## AlPdNi$_{4}$P in P4/mmm, No. 123
r²SCAN results
product of resistivity and electron mean free path along the least favourable axis: 33.8 ×10⁻¹⁶ Ω m²

## Au$_{8}$Pt$_{2}$Pd in C2/m, No. 12
r²SCAN results
product of resistivity and electron mean free path along the least favourable axis: 17.1 ×10⁻¹⁶ Ω m²